Simulation summary

compound	space group	functional	E_above_hull [meV/atom]	energy of cohesion [eV atom⁻¹]	density of states at the Fermi level [per eV per atom]	band-structure Sommerfeld coefficient γ_band [mJ/(mol K²)]	D_calc [g/cc]	DFT+SOC formation energy [eV atom⁻¹]
MgAg2Au3	Cmmm	DFT-r2SCAN	14	3.22	0.28	3.90	13.27	-0.263